DFT results

We ran hybrid DFT (HSE06) on a complex of a Ge-on-Si substitution and an O-on-N substitution in β-Si3N4 and found that its metastable (+/0) CTL above the VBM is 3.28 eV, its metastable (+/0) CTL below the CBM is 2.50 eV, its metastable (0/-) CTL above the VBM is 2.67 eV and its metastable (0/-) CTL below the CBM is 3.11 eV.